DFT results

| Formula | Space group | Theory | Surface energy γ [J m⁻²] |
|---|---|---|---|
| ordered Mg0.2Hg0.8S(118) surface | I-4m2 | r²SCAN | 0.4 |